PET-OMAD-S (machine-learned potential) predicts that barium aluminum telluride (BaAl2Te4) (No. 97) has a modulus of rigidity (Hill average) of 15.25 GPa, a Young's modulus (Voigt–Reuss–Hill average) of 37.74 GPa, a C11 of 36.85 GPa, a C12 of 14.65 GPa, a C13 of 14.67 GPa and a C33 of 58.15 GPa.
HSE06 hybrid DFT predicts that Tl2TaCl4F2 (No. 12) has a max. abs. magnetic moment per Ta atom (within atomic spheres) of 0.33 μ_B.
r²SCAN+U predicts that Co2P2O7·2H2O (No. 14) has a distance between the nearest hydrogen and oxygen atoms of 0.97 Å, a distance between the nearest phosphorus and oxygen atoms of 1.51 Å and a distance between the nearest cobalt and oxygen atoms of 2.04 Å.
r2SCAN meta-GGA predicts that iron cobalt antimonide (FeCoSb4) (No. 10) has a main component Vzz of the EFG tensor at Fe of -5.86 ×10²¹ V/m², a Fe quadrupolar asymmetry parameter ηQ of 0.71, a main component Vzz of the EFG tensor at Co of 8.80 ×10²¹ V/m², a Co quadrupolar asymmetry parameter ηQ of 0.80, an abs(CQ) for Co of 89.4 MHz and a maximum cobalt nuclear quadrupole resonance (NQR) frequency of 17.9 MHz.
r2SCAN meta-GGA predicts that Ti2MnPt (P4/mmm) has a main component Vzz of the EFG tensor at Ti of -0.39 ×10²¹ V/m², a Ti quadrupolar asymmetry parameter ηQ of 0.87, an abs(CQ) for Ti of 2.33 MHz, a maximum titanium nuclear quadrupole resonance (NQR) frequency of 0.459 MHz, a main component Vzz of the EFG tensor at Mn of -1.12 ×10²¹ V/m² and a Mn quadrupolar asymmetry parameter ηQ of 0.00.
r2SCAN meta-GGA gives alpha-Li3BN2 a K/μ of 1.45, a speed of longitudinal sound waves of 8.98 km/s, a shear wave velocity of 5.39 km/s, an average sound speed v_avg of 5.96 km/s, a Debye temperature of 845 K and a lower limit of lattice thermal conductivity of 2.5 W/mK.
r2SCAN meta-GGA gives yttrium rhodium oxide (Y3RhO6) (No. 148) a bulk modulus of 153 GPa.
r2SCAN meta-GGA gives cesium aluminum fluoride (Cs3Al2F9) (No. 194) a bulk modulus of 26 GPa.